Calculated properties

formula	symmetry	theory	result
Ag2Au5Zn5	C2/m	r2SCAN	ρλ along the worst axis 12.4 ×10⁻¹⁶ Ω m²
intermetallic Mg<sub>5</sub>Pd<sub>4</sub>Cu	P4/mmm, No. 123	r2SCAN	ρλ along the worst axis 11.8 ×10⁻¹⁶ Ω m²
Li2UZr2S6	C2/m	r2SCAN	ρλ along the worst axis 85.1 ×10⁻¹⁶ Ω m²
intermetallic Ba<sub>2</sub>Mg<sub>3</sub>In<sub>4</sub>Al	P-4m2, No. 115	r2SCAN	ρλ along the worst axis 53.0 ×10⁻¹⁶ Ω m²
zinc titanium nitride ZnTi<sub>4</sub>N<sub>3</sub>	P6<sub>3</sub>/mmc, No. 194	r2SCAN	ρλ along the worst axis 20.9 ×10⁻¹⁶ Ω m²
Au2AgSb	Pmc21	r2SCAN	ρλ along the worst axis 13.6 ×10⁻¹⁶ Ω m²
intermetallic Sc<sub>4</sub>FeZn	C2/c, No. 15	r2SCAN	ρλ along the worst axis 83.6 ×10⁻¹⁶ Ω m²
YNiRuB2	I-4m2	r2SCAN	ρλ along the worst axis 22.0 ×10⁻¹⁶ Ω m²
intermetallic Nb<sub>6</sub>W<sub>5</sub>Al	Immm, No. 71	r2SCAN	ρλ along the worst axis 13.7 ×10⁻¹⁶ Ω m²
intermetallic HfRu<sub>6</sub>Al<sub>5</sub>	Immm, No. 71	r2SCAN	ρλ along the worst axis 12.4 ×10⁻¹⁶ Ω m²
Ag<sub>2</sub>CuS<sub>4</sub>Si	I-4, No. 82	r2SCAN	ρλ along the worst axis 46.0 ×10⁻¹⁶ Ω m²; charge-current spin polarization P<sub>j</sub> -76 %
intermetallic La<sub>2</sub>ScPt<sub>3</sub>Al<sub>4</sub>	P-4m2, No. 115	r2SCAN	ρλ along the worst axis 54.5 ×10⁻¹⁶ Ω m²
intermetallic Pd<sub>5</sub>AgGa	P4/mmm, No. 123	r2SCAN	ρλ along the worst axis 15.6 ×10⁻¹⁶ Ω m²
intermetallic Ni<sub>3</sub>CuGa<sub>2</sub>	P4/mmm, No. 123	r2SCAN	ρλ along the worst axis 15.0 ×10⁻¹⁶ Ω m²
Cu<sub>3</sub>GeO<sub>4</sub>	Pmn2<sub>1</sub>, No. 31	r²SCAN+U	ρλ along the worst axis 764 ×10⁻¹⁶ Ω m²; charge-current spin polarization P<sub>j</sub> -100 %
WC-type niobium nitride	-	r2SCAN	ρλ along the worst axis 117 ×10⁻¹⁶ Ω m²